Computed values

With hybrid DFT (HSE06), we obtain for the (0001) face of Na2N2H18B12 (P-3m1) (terminated by 3 H over N and 3 H, from the bulk band edges) a surface EA of -0.39 eV.

Calculations on the (112) face of pseudowollastonite (CaSiO3) (C2/c) (terminated by O (out of SiO4) over Ca (out of CaSi), O, a half layer of Ca2Si2O4, O, O, Si (out of CaSi), CaO2, SiO3 (out of SiO4) and Ca2SiO2, from the bulk band edges) with hybrid DFT (HSE06) yield a surface EA of 1.74 eV.

Calculations on the (010) face of Sn3GeO8 (Immm) (terminated by 2 O over Sn3GeO4, from the bulk band edges) with DFT (r2SCAN) yield a surface EA of 6.46 eV.

With hybrid DFT (HSE06), we obtain for the (001) face of Ba2SiP2 (P21/c) (terminated by Si over Ba, from the bulk band edges) a surface EA of 2.24 eV.

Calculations on the (110) face of Ti2Y2O7 (C2/m) (terminated by O over O and Y, from the bulk band edges) with DFT (r2SCAN) yield a surface EA of 2.76 eV.

Calculations on the (11-1) surface of CaCuP4O12 (C2/c) (ending in O (out of PO) over half a plane of P, 3 O, P (out of PO) and O, from the bulk band edges) with DFT (r2SCAN) yield a surface EA of 7.03 eV.

With DFT (r2SCAN), we obtain for the (10-14) face of MnSrLi3N3 (R-3) (terminated by Li (out of LiN) over N (out of LiN) and Li, from the bulk band edges) a surface EA of 1.51 eV.

With hybrid DFT (HSE06), we obtain for the (11-20) face of SrBaAs2 (P-62m) (terminated by 2 Ba over Ba, from the bulk band edges) a surface EA of 1.02 eV.